Calculated properties

Calculations on trigonal Mg63N48SiZn8 (P3) with r²SCAN yield a density of 3.08 g/cm³, an energy above competing phases of 77 meV/atom and a cohesive energy of 3.73 eV/atom.
Calculations on the tetragonal Be2SSe (110) surface (I-42d) (Be2SSe termination above Be2SSe, from the bulk band edges) with HSE yield a surface ionization energy of 6.72 eV.
Calculations on cubic MnO6ScSr2 (Fm-3m) with r²SCAN+U yield a net moment of 0.40 μB/atom.
Calculations on orthorhombic Fe2MgO5 (Cmcm) (at 600 kelvin) with r²SCAN+U yield a frequency below which heat is carried (50%) of 83 cm-1 and a frequency below which heat is carried (90%) of 276 cm-1.